With DFT-PBE, we obtain for LiBaPdAl in P4/nmm, no. 129 a conventional cell volume of 228.6 Å³ and a number of formula units Z of 2.

With r2SCAN+rVV10, we obtain for In2GaAlP4 in P222_1, no. 17 a conventional cell volume of 362.9 Å³, a number of formula units Z of 2 and a volume per atom of 22.68 Å³.

With MACE-MPA-0 (machine-learned potential), we obtain for HfNbO4 in I-4m2, no. 119 a volume of the unit cell of 165.3 Å³ and a number of formula units Z of 2.

Calculations on Sr2ZrReO6 in P2_1/c, no. 14 with DFT-r2SCAN yield a cell volume (20 atoms) of 264.8 Å³.